DFT results

vdW-DF2 run on Hf4CN3(11-20) (space group P-3m1), 7.9 Å film finished: work function Φ = 4.3 eV
r2SCAN run on Sc2TaRu5Si2 (space group P4/mbm) finished: CIELAB lightness L* = 77, CIELAB a* (+ red, − green) = -1, b* (CIELAB color) = -1, colour coordinate C* (CIELAB) = 2
r2SCAN run on Ge2Sn4Se5Te (space group P3m1) finished: volume per atom = 27 Å³ per atom
TM run on Hf4N3 (space group R-3m), -3% biaxial strain in the (0001) plane finished: density of states N(E) averaged over approximately EF ± 0.2 eV = 0.443 states/eV per atom